Hᵢ in tetragonal Cu₂MgTiS₄ (space group I4̄2m, no. 121) was studied in HSE06 hybrid DFT, where its (+1/0) donor level above the valence band equals 1.13 eV, its (+1/0) donor level below the conduction band equals 0.81 eV, its (0/−1) acceptor level above the valence band equals 1.43 eV and its (0/−1) acceptor level below the conduction band equals 0.52 eV. Within r2SCAN meta-GGA, tetragonal ZrNi₁₂In₃ (space group P4/mmm, no. 123) is found to have an average Bader charge of Zr of 1.57 e, an average Bader charge of Ni of -0.27 e and an average Bader charge of In of 0.54 e. Within r2SCAN meta-GGA, orthorhombic VPdPt (space group Cmcm, no. 63) is found to have a principal EFG component Vzz at the V site of 1.99 ×10²¹ V/m², an absolute value of the nuclear quadrupole coupling constant of vanadium of 2.50 MHz, a highest zero-field quadrupole resonance frequency of the V nuclei of 0.535 MHz, a principal EFG component Vzz at the Pd site of 4.21 ×10²¹ V/m² and an EFG asymmetry (Pd) of 0.14. Within r2SCAN meta-GGA, tetragonal ZrIr₂ (space group I4₁/amd, no. 141) is found to have a maximum ρλ over the transport axes of 35.2 ×10⁻¹⁶ Ω m². Fe₃Al₂Si₄(021) covered by Nb(100) was studied in r2SCAN+rVV10, where its ideal work of separation equals 4.60 J m⁻², its minimum interfacial distance equals 2.36 Å and its contact potential difference Φ(film) − Φ(substrate) equals -1.13 eV. Within r2SCAN meta-GGA, tetragonal CoGaAl₂ (space group P4₂/mnm, no. 136) is found to have a net magnetization of 0.0 μ_B/atom. orthorhombic HfNiRhPd (space group Pmmm, no. 47) was studied in r2SCAN meta-GGA, where its logarithmic volume derivative of the magnetic moment equals 1.68 and its bulk modulus (K) equals 206 GPa. Within r2SCAN meta-GGA, Nb5N6 (space group P63/mcm) is found to have a vibrational Helmholtz free energy at 50 K of 73 meV/atom, a vibrational Helmholtz free energy at 100 K of 72 meV/atom, a vibrational Helmholtz free energy at 200 K of 65 meV/atom, a vibrational Helmholtz free energy at 298 K of 51 meV/atom, a vibrational Helmholtz free energy at 600 K of -25 meV/atom and a vibrational Helmholtz free energy at 1000 K of -182 meV/atom. Within mBEEF, tetragonal PdNiCuSn (space group I4̄m2, no. 119) is found to have a mean density of states in a window of roughly ±0.2 eV centred on EF of 0.398 states/eV per atom and a Fermi velocity averaged over the Fermi surface of 6.855 10⁵ m/s. Within HSE06 hybrid DFT, CuAl (space group Pm-3m) (remark: without LO-TO splitting) is found to have a highest-frequency Γ mode without LO–TO splitting of 242 1/cm. triclinic Ca₃AlP₃ (space group P1̄, no. 2) was studied in r2SCAN+rVV10, where its electron m* at 22° relative to [11̄0] equals 0.65 m_e, its electron m* at 16° relative to [110] equals 0.92 m_e and its electron effective mass at 2° from the c axis equals 1.4 m_e. Within GGA-PBEsol, ZrTi5Sb2 (space group P-4m2) is found to have an elastic shear modulus of 31 GPa and a Young's modulus (Y) of 86 GPa. Within r2SCAN meta-GGA, trirutile-type MgTa₂O₆ is found to have a Ta 5d electron count per atom (filled states) of 2.3, a mean energy of the filled tantalum 5d states measured from the valence band edge of -4.12 eV, an O 2p electron count per atom (filled states) of 5.0 and a mean energy of the filled oxygen 2p states measured from the valence band edge of -2.68 eV. Within HSE06 hybrid DFT, P_Ga in orthorhombic Ga₅P₃Se₃ (space group Pmm2, no. 25) (site 1a at 0 0 0) is found to have a (+2/+1) double donor level above the valence band of 0.42 eV, a (+2/+1) double donor level below the conduction band of 1.17 eV, a (+1/0) donor level above the valence band of 0.44 eV, a (+1/0) donor level below the conduction band of 1.15 eV, a (0/−1) acceptor level above the valence band of 1.31 eV and a (0/−1) acceptor level below the conduction band of 0.28 eV. orthorhombic Rb₂ZnTiS₄ (space group Fddd, no. 70) was studied in r2SCAN+rVV10 shifted to the HSE06 gap, where its refractive index in the long-wavelength limit equals 2.06, its high-frequency dielectric constant equals 4.24, its refractive index n (λ = 589 nm) equals 2.16, its Δn (long-wavelength limit) equals 0.132, its double refraction for 589 nm light equals 0.162 and its νd equals 14. Sr6Bi3IBr2 (space group C2/m) (+1.5% biaxial strain in the (001) plane) was studied in optB88-vdW, where its energy difference ΔE with respect to the unstrained lattice equals 2.494 meV/atom and its mean biaxial stress (tension positive) equals 0.658 GPa. Within mBEEF, trigonal Fe₃Pt₂ (space group P3̄m1, no. 164) is found to have a net magnetization of 2.1 μ_B/atom. tetragonal Y₃P₂Se (space group I4/mmm, no. 139) was studied in r2SCAN meta-GGA, where its ε2^inter(3 eV) equals 7.2 and its ε2^inter(5 eV) equals 8.5. Within r2SCAN meta-GGA, tetragonal Ca₂Pd₃Ga₄Sn (space group P4̄m2, no. 115) is found to have an unscreened free-carrier plasma energy ħω_p of 5.19 eV, a smallest principal value of unscreened ħω_p of 3.07 eV, an energy of the lowest plasmon mode of 12.89 eV, a Q_LSP (−ε′/ε″) at 633 nm of 0.97, a solar absorptance at zero transmittance of 32 % and a daylight transmission at 10 nm thickness of 40 %. F_O-V_Ti in rutile (TiO₂) was studied in HSE06 hybrid DFT (remark: sensitive to the host's soft mode; the host may rearrange around F_O–v_Ti(+1); F_O–v_Ti can rearrange into a lower defect), where its (+1/−3) transition level above the valence band equals 1.07 eV and its (+1/−3) transition level below the conduction band equals 2.32 eV. Within r2SCAN meta-GGA, monoclinic ordered Y₃CTe₀.₅S₁.₅ (space group C2/m, no. 12) is found to have an Y 4d electron count per atom (filled states) of 2.0, a C 2p electron count per atom (filled states) of 3.4, an occupied C 2p band center relative to the Fermi level of -2.11 eV, a Te 5s electron count per atom (filled states) of 1.6, an occupied Te 5s band center relative to the Fermi level of -12.67 eV and a Te 5p electron count per atom (filled states) of 4.5. Within a learned potential, harmonic, on a structure that the potential relaxed and DFT didn't, PbW2O8 (space group P2/c) is found to have a minimum optical mode frequency at Γ from a machine-learning force field (MLFF, imaginary modes negative) of 66 1/cm, an ω_max(Γ) (MLIP, no LO-TO splitting) of 944 1/cm, a MLIP-predicted frequency of the softest cell-doubling mode (negative for an unstable mode) of 37 1/cm, a largest imaginary phonon frequency from a machine-learning potential (given as negative, 0 if none) of 0 1/cm, a MLIP maximum phonon frequency of 973 1/cm and an average phonon frequency from a machine-learning interatomic potential of 395 1/cm. N_O in rhombohedral Li₈PbO₆ (space group R3̄, no. 148) was studied in r2SCAN with HSE06 band edges (remark: further charges may be stable), where its ZPL energy for hole capture by the -1 charge state equals 2.50 eV, its reorganization energy for hole capture by the q = -1 defect equals 1.05 eV, its average phonon energy ⟨ħω⟩ for hole trapping at a defect of charge -1 equals 66 meV, its lower bound on the Huang–Rhys factor S for hole capture in charge state -1 equals 15.9, its classical barrier height Eb for nonradiative h⁺ capture at q = -1 equals 0.50 eV and its emission maximum assuming radiative hole capture by a center of charge -1 equals 1.45 eV. Within HSE06 hybrid DFT, tetragonal BaYbFe₄O₇ (space group I4̄, no. 82) (remark: 4f moments left out) is found to have a max. atomic spin moment ms of 3.913 μB.